| Formula | Symmetry | Method | Sizes of spin moments without 4f moments (with spin-orbit coupling, Np) [μB] | Net spin moment without 4f moments (with spin-orbit coupling) [μB per formula unit] |
|---|---|---|---|---|
| Rb₄Tb₃NpS₈ | No. 166 | r2SCAN+rVV10 | 3.51 | 3.87 |